Calculated properties

crystal	space group	case	theory	remark	result
cubic Sc2O3	Ia-3	vacancy of O next to a vacancy of O	PBE0	at or just beyond a band edge in HSE06	transition level ε(−/2−) measured from the VBM 6.10 eV; transition level ε(−/2−) measured down from the CBM 0.35 eV
ordered Ba<sub>0.25</sub>Sr<sub>0.75</sub>O	Cmmm, orthorhombic	vanadium incorporated on the strontium sublattice, site 2b at 0.5 0 0	HSE06	-	transition level ε(3+/2+) measured from the VBM 1.52 eV; transition level ε(3+/2+) measured down from the CBM 2.65 eV; transition level ε(2+/+) measured from the VBM 2.54 eV; transition level ε(2+/+) measured down from the CBM 1.62 eV; transition level ε(+/0) measured from the VBM 3.19 eV; transition level ε(+/0) measured down from the CBM 0.98 eV
Sr9Cu2Zn4O14	C2/m	Tb on Sr's site, site 4i at 0.19 0 0.73	HSE06	4f levels left out	transition level ε(+/−) measured from the VBM 3.30 eV; transition level ε(+/−) measured down from the CBM 0.33 eV
Ga<sub>2</sub>TeS<sub>4</sub>	I4/m, tetragonal	fluorine incorporated on the sulfur sublattice (F<sub>S</sub>)	HSE06	-	transition level ε(+/−) measured from the VBM 1.39 eV; transition level ε(+/−) measured down from the CBM 1.20 eV
beta-Si<sub>3</sub>N<sub>4</sub>	P6<sub>3</sub>/m, hexagonal	germanium-phosphorus pair (Ge<sub>Si</sub>–P<sub>Si</sub>)	PBE0	-	transition level ε(+/−) measured from the VBM 4.35 eV
LaY<sub>7</sub>O<sub>12</sub>	C2/c, monoclinic	magnesium incorporated on the yttrium sublattice (Mg<sub>Y</sub>), site 4b at 0 0.5 0	r²SCAN with HSE06 band edges	-	transition level ε(0/−) measured from the VBM 1.16 eV; transition level ε(0/−) measured down from the CBM 4.41 eV
Ba3AlF9	Pnma	Ti on Al's site	HSE06	-	transition level ε(2−/3−) measured from the VBM 8.54 eV; transition level ε(2−/3−) measured down from the CBM 0.41 eV
antifluorite potassium hexachloroplatinate	-	K$_{i}$ center	r²SCAN+rVV10 with HSE06 band edges	further charges may be stable	transition level ε(+/0) measured from the VBM 2.21 eV; transition level ε(+/0) measured down from the CBM 0.86 eV